First-principles data

monoclinic Cu2SiS3 in Cc, No. 9, antisite Cu on the Si sublattice (Cu_Si), growth conditions most conducive to defect formation
functional: r2SCAN with HSE06 band edges
formation energy with Fermi level at valence band top (charge -3): 5.67 eV

Mg4B6O13 in I-43m, No. 217, conduction-band electrons
functional: r2SCAN with spin–orbit coupling
Seebeck coefficient at 600 K (doping 1e+18 per cm³): -521 μV/K
Seebeck coefficient at 600 K (doping 1e+19 per cm³): -325 μV/K
Seebeck coefficient at 600 K (doping 1e+20 per cm³): -146 μV/K
Seebeck coefficient at 600 K (doping 1e+21 per cm³): -39 μV/K